First-principles data

TmCs2Te3O12 (R-3m) by r²SCAN -> cell volume per atom 16.0 A^3/atom
BaNi4Au8 (I4/mmm), neutral Ni interstitial, 26-atom cell, from the pure elements by r2SCAN+rVV10 -> energy of formation 2.41 eV
RhCaF6 (R-3) by r²SCAN -> Ca-projected mean phonon frequency 210 cm^-1, Rh-projected mean phonon frequency 278 cm^-1, F-projected mean phonon frequency 286 cm^-1
InZnCo2 (Pmmm) by r²SCAN -> imaginary part of the dielectric constant due to interband transitions at 0.5 eV 21, imaginary part of the dielectric constant due to interband transitions at 0.75 eV 11, imaginary part of the dielectric constant due to interband transitions at 1 eV 11, imaginary part of the dielectric constant due to interband transitions at 1.25 eV 9.1, imaginary part of the dielectric constant due to interband transitions at 1.5 eV 8.0, imaginary part of the dielectric constant due to interband transitions at 2 eV 12
SnSr2GeN (P21/m) by r2SCAN+rVV10 -> g(EF) 0.24 per eV per atom
MgSrBr4 (P2/m) by r2SCAN+rVV10 -> magnitude of e²qQ/h at the Mg site 1.93 MHz, maximum magnesium nuclear quadrupole resonance (NQR) frequency 0.578 MHz
CdSb2 (I4122) by r2SCAN and r2SCAN+rVV10 -> highest polar longitudinal optical phonon frequency 169 cm^-1
NiCoY2 (I41md) by r²SCAN -> density 5.93 g/cm^3, energy above the convex hull of competing phases 40 meV per atom, atomisation energy per atom 4.60 eV/atom, Fermi-level density of states 0.71 per eV per atom
ordered In0.5Ga0.5F2 (C2/c) by r²SCAN -> principal EFG component Vzz at the In site 2.69 ×10²¹ V/m², (Vxx − Vyy)/Vzz at the In site 0.31, magnitude of e²qQ/h at the In site 50.2 MHz, maximum indium nuclear quadrupole resonance (NQR) frequency 8.30 MHz, principal EFG component Vzz at the Ga site 2.58 ×10²¹ V/m², (Vxx − Vyy)/Vzz at the Ga site 0.49
Cr5Ba5O14 (P-3m1), (10-10) surface plane, terminated by O (out of Ba2CrO2), with Ba2CrO (out of Ba2CrO2) and O beneath by r²SCAN -> m_loc of the uppermost Cr sites 0.52 μ_B
FeLi2F4 (P21/c) by r2SCAN+U -> theoretical E_gap 3.61 eV
Na3HF2 (Immm), uniaxially strained by -1.6% along [001] by N12-SX -> theoretical E_gap 6.12 eV